Computed values

[DFT (r2SCAN)] Rh4SiP [R-3m]: absorption of a small sphere in water (400 to 700 nm) = 25 μm²/μm³, absorption of a small sphere in water (700 to 1350 nm) = 5.2 μm²/μm³